Computed values

Formula, Space group, Functional, Result
SbBO3, Pc, rev-vdW-DF2, unit cell volume (10 atoms) 148.8 Å³; volume per atom 14.88 Å³
V2B2P, P-6m2, DFT (r2SCAN), unit cell volume 49.00 Å³; number of atoms in the cell 5
Al2GeO5, Cmcm, PET-MAD-S 1.6+D3(BJ) (machine-learned potential), unit cell volume (32 atoms) 313.3 Å³; volume per atom 9.789 Å³
LiMg6Ga2AlTe9, P2/c, r²SCAN+rVV10, unit cell volume (76 atoms) 2406 Å³
yttrium gold silicide (YAuSi), P63/mmc, DFT (PBE), volume of the conventional unit cell 125.1 Å³; number of atoms in the cell 6
wurtzite MgTe, P63mc, hybrid DFT (HSE06), conventional cell volume (Z = 2) 134.8 Å³
cobalt platinum silicide (CoPtSi4), P4/mmm, DFT (PBE), unit cell volume (Z = 1) 86.58 Å³; volume per atom 14.43 Å³
C3Li5NaO9, Pm, hybrid DFT (HSE06), unit cell volume 176.6 Å³; number of formula units Z 1